Computed values

Formula  Symmetry  Theory  Result
D022 titanium trialuminide  I4/mmm  PBE  lowest optical phonon at the zone centre (negative if imaginary) 198.1 cm⁻¹
Cd4P2Se  P42/nmc  r²SCAN  volume 25.3 Å³/atom
Sn3O2F2  P-421c  an independent-particle absorption spectrum (r²SCAN, shifted to HSE06's gap)  birefringence at 589 nm 0.043; refractive index at 589 nm 2.02; theoretical height of the onset of absorption above the band gap 0.27 eV
ZnLi2S2  P3m1  r²SCAN  density 2.88 g/cm³; energy above competing phases 42 meV/atom; cohesive energy 3.36 eV/atom